Simulation summary

* Rb2HgSnTe4 in I-42m, (211) surface: DFT-r2SCAN surface energy 0.24 J/m2